First-principles data

Task: estimate the DFT-r2SCAN result for YbSnTeO6 (P312).
Answer: enthalpy of formation -1.95 eV per atom